DFT results

- HfSiO4 (space group P63mc, No. 186): MACE-MPA-0 (machine-learned potential) unit cell volume 281.1 Å³, number of formula units Z 2, volume per atom 23.42 Å³
- Nb2Ti2CN2 (space group Imm2, No. 44): r²SCAN+SOC unit cell volume 162.9 Å³, number of formula units Z 2